First-principles data

| Crystal | Space group | System | Functional | Remark | Result |
|---|---|---|---|---|---|
| zinc hexafluorostannate | No. 148 | Li-for-Zn substitution (Li_{Zn}), growth conditions giving the lowest defect formation energy | r²SCAN with HSE06 band edges | further charges may be stable | E_f(q = +1, E_F = E_VBM) 2.27 eV; E_f(q = 0, E_F = E_VBM) 1.30 eV; E_f(q = -1, E_F = E_VBM) 3.29 eV |
| pyrite-type ruthenium diselenide | - | F-for-Se substitution (F_{Se}), growth conditions giving the lowest defect formation energy | r²SCAN with HSE06 band edges | - | E_f(q = +1, E_F = E_VBM) 0.41 eV; E_f(q = 0, E_F = E_VBM) 1.44 eV; E_f(q = -1, E_F = E_VBM) 2.89 eV |
| Cu2ZnIn2S5 | Cm | Cr on Zn's site, in the growth that favours it most | r²SCAN with HSE06 band edges | - | E_f(q = +2, E_F = E_VBM) 0.67 eV; E_f(q = +1, E_F = E_VBM) 0.57 eV; E_f(q = 0, E_F = E_VBM) 1.03 eV; E_f(q = -1, E_F = E_VBM) 2.36 eV |
| CdZnSe2 | P3m1 | In on Cd's site, in the growth that favours it most | r²SCAN+rVV10 with HSE06 band edges | - | E_f(q = +1, E_F = E_VBM) -1.17 eV; E_f(q = 0, E_F = E_VBM) 0.57 eV |
| NaI3O8 | No. 81 | Mg-for-Na substitution (Mg_{Na}), 1c position, (x, y, z) = (0.5, 0.5, 0), μ_i fixed by equilibrium with the crystal's decomposition products | r²SCAN with HSE06 band edges | - | E_f(q = +1, E_F = E_VBM) -1.03 eV; E_f(q = 0, E_F = E_VBM) 2.28 eV; E_f(q = -1, E_F = E_VBM) 4.38 eV |
| AgMg2InTe4 | I-42m | interstitial H, in the growth that favours it most | r²SCAN+rVV10 with HSE06 band edges | - | E_f(q = +1, E_F = E_VBM) 0.77 eV; E_f(q = -1, E_F = E_VBM) 3.13 eV |
| wolframite indium niobate | - | F-for-O substitution (F_{O}), at (0.24, 0.12, 0.6), Wyckoff 4g, synthesis conditions most conducive to this defect | r²SCAN with HSE06 band edges | further charges may be stable | E_f(q = +1, E_F = E_VBM) -3.16 eV; E_f(q = 0, E_F = E_VBM) 0.72 eV |
| C10H8N6Se2Zn | No. 64 | P-for-N substitution (P_{N}), Wyckoff position 16g (0.17, 0.06, 0.15), in equilibrium with the host's decomposition products | r²SCAN+rVV10 with HSE06 band edges | - | E_f(q = 0, E_F = E_VBM) 2.58 eV |